Simulation summary

Q: What does r2SCAN+rVV10 give for P63/mcm Hf5Al3N(10-10) on Fddd Sc2Te3(001) (remark: this method failed a lab check: work of separation)?
A: The work of separation is 1.13 J/m².

Task: estimate the r2SCAN+rVV10 result for Ni3K2Te4 (space group No. 69).
Answer: electron mass (along a) 0.46 m_e, electron mass (along c) 0.60 m_e and electron mass (along b) 0.94 m_e

Task: estimate the HSE06 result for a Te-vacancy complex (V_Si–Te_Si) in diamond cubic Si.
Answer: transition level above valence band (+1/0) 0.51 eV, transition level below conduction band (+1/0) 0.64 eV, transition level above valence band (0/-1) 0.94 eV, transition level below conduction band (0/-1) 0.20 eV, transition level above valence band (-1/-2) 1.05 eV and transition level below conduction band (-1/-2) 0.09 eV

Task: estimate the PBEsol result for the (1 0 0) face of AgNiCaGe (space group No. 129) (5.9 Å thick film) (remark: doubtful).
Answer: density of states within about 0.2 eV of the Fermi level 0.328 states/eV per atom

Task: estimate the r2SCAN with HSE06 band edges result for a vacancy on the Li sublattice in Li8N2Te (space group No. 109) (on the 16c site with fractional coordinates (0.19, 0.25, 0.55)) (remark: further charges may be stable).
Answer: emission width at 300 K (electron capture at charge 0) 0.44 eV

Q: What does r2SCAN+rVV10 give for MoV6Se11S3 (space group No. 146)?
A: The density is 5.43 g/cm³, the energy above competing phases is 36 meV/atom and the cohesive energy is 4.41 eV/atom.

Task: estimate the r2SCAN+SOC result for conduction-band electrons in Mg2BaSe3 (space group No. 71).
Answer: highest power factor over relaxation time (300 K) 2.8 ×10¹⁰ W/(m K² s), highest power factor over relaxation time (600 K) 7.6 ×10¹⁰ W/(m K² s) and highest power factor over relaxation time (900 K) 14 ×10¹⁰ W/(m K² s)

Task: estimate the HSE06 result for a C substitutional on O in beta-WLa2O6 (space group No. 19) (Wyckoff site 4a, x = 0.17, y = 0.3, z = 0.25) (remark: further charges may be stable).
Answer: transition level above valence band (+4/-2) 3.06 eV and transition level below conduction band (+4/-2) 1.69 eV

Q: What does r2SCAN+rVV10 give for NaBaAs2 (space group Pnma)?
A: The absorption of a small sphere in water (400 to 700 nm) is 10 μm²/μm³ and the absorption of a small sphere in water (700 to 1350 nm) is 5.9 μm²/μm³.

Task: estimate the HSE06 result for the (001) surface of La2NiO4 (space group I4/mmm) (ending in O over La, from the bulk band edges).
Answer: surface ionization energy 4.47 eV

Q: What does HSE06 give for MgCo4P12O36 (space group P1)?
A: The sizes of the largest moments within atomic spheres (Co) is 3.21 μB.

Q: What does r2SCAN+rVV10 give for Fm-3m CoSi2(111) on R-3m YOF(0001)?
A: The shortest distance across is 2.09 Å and the interface dipole is 1.66 eV.

Q: What does LDA+U give for NiMgO2 (space group No. 47)?
A: The mean electron effective mass is 1.19 electron masses.

Q: What does r2SCAN give for the (1 0 0) face of Ba2B2O5 (space group No. 14) (top layer O, then Ba and O, from the bulk band edges)?
A: The surface ionization energy is 4.45 eV.

Task: estimate the HSE06+SOC result for holes in Nb9O21(PO4) (space group I-4).
Answer: Seebeck coefficient at 600 K (doping 1e+18 per cm³) 722 μV/K, Seebeck coefficient at 600 K (doping 1e+19 per cm³) 524 μV/K, Seebeck coefficient at 600 K (doping 1e+20 per cm³) 327 μV/K and Seebeck coefficient at 600 K (doping 1e+21 per cm³) 140 μV/K

Q: What does HSE06 give for Ag2BaSi2 (space group No. 139) (+2% equibiaxial strain in (110), other strain components zero)?
A: The computed band gap is 0.00 eV.